First-principles data

Compound	Space group	Theory	Result
Sr<sub>3</sub>TaO<sub>5</sub>	P4/mbm, No. 127	r²SCAN	unit cell volume (18 atoms) 277.2 Å³
Ag<sub>2</sub>HfO<sub>3</sub>	C2/m, No. 12	r²SCAN	unit cell volume (Z = 4) 360.0 Å³
Ge2Si3	C2/c	r²SCAN	unit cell volume (20 atoms) 421.4 Å³
Ir<sub>6</sub>Al<sub>2</sub>B	Fm-3m, No. 225	r²SCAN	unit cell volume (36 atoms) 487.1 Å³; volume per atom 13.53 Å³
Mn<sub>2</sub>GeO<sub>5</sub>	P-1, No. 2	r2SCAN+U+rVV10	unit cell volume 161.3 Å³; number of atoms in the cell 16
Cu<sub>3</sub>TiO<sub>4</sub>	P2/m, No. 10	r2SCAN+U	unit cell volume (8 atoms) 92.16 Å³; volume per atom 11.52 Å³
Zn2P2S6	C2/m	LDA	unit cell volume (Z = 2) 373.4 Å³
C<sub>5</sub>H<sub>5</sub>NCl<sub>2</sub>	Cm, No. 8	r2SCAN+D4	unit cell volume (Z = 2) 335.4 Å³
K2SrPbGe2O7	P3	HSE06	unit cell volume (Z = 1) 239.7 Å³
Ga<sub>2</sub>PAs	C2, No. 5	PBE	unit cell volume 177.8 Å³; number of formula units Z 2; volume per atom 22.22 Å³
YBO<sub>2</sub>S	Cmc2<sub>1</sub>, No. 36	r2SCAN+D3(BJ)	unit cell volume 364.9 Å³; number of atoms in the cell 20
GaAl<sub>5</sub>P<sub>5</sub>As	Cm, No. 8	PET-OMAD-S (machine-learned potential)	unit cell volume (Z = 2) 499.0 Å³
B1 silver monobromide	-	r²SCAN	unit cell volume 193.6 Å³; number of formula units Z 4
AgZn<sub>5</sub>	Cmmm, No. 65	PBEsol	unit cell volume (12 atoms) 171.9 Å³; volume per atom 14.33 Å³
yttrium orthoborate	R-3c, No. 167	r²SCAN	unit cell volume (hexagonal axes) 356.4 Å³; number of formula units Z 6
WTc<sub>2</sub>Si	Fm-3m, No. 225	r²SCAN	unit cell volume (16 atoms) 223.7 Å³; volume per atom 13.98 Å³
CsNaVTe<sub>3</sub>	Cmcm, No. 63	r2SCAN+rVV10	unit cell volume 875.0 Å³; number of formula units Z 4
CuSe<sub>3</sub>	P4/mmm, No. 123	PBE+D3(BJ)	unit cell volume 83.46 Å³; number of formula units Z 1
Zn5BeGa2Al10O24	C2	r²SCAN	unit cell volume 786.2 Å³; number of formula units Z 2
Cu<sub>2</sub>CaSnSSe<sub>3</sub>	Cm, No. 8	HSE06	unit cell volume 402.6 Å³; number of atoms in the cell 16
NbSn2	P6222	r²SCAN	unit cell volume 186.4 Å³; number of atoms in the cell 9
SrLaEuNbO<sub>6</sub>	P-1, No. 2	r²SCAN	unit cell volume (Z = 2) 298.4 Å³; volume per atom 14.92 Å³
SrP<sub>4</sub>	P2<sub>1</sub>/c, No. 14	r²SCAN	unit cell volume (10 atoms) 254.5 Å³; volume per atom 25.45 Å³
Ca(PF6)2	P-4m2	r2SCAN+rVV10	unit cell volume (15 atoms) 190.3 Å³